Calculated properties

* orthorhombic BiInO3 in Pnma, orthorhombic, (001) surface plane, terminated by 2 O, with O beneath, from the bulk band edges: r²SCAN surface electron affinity 2.79 eV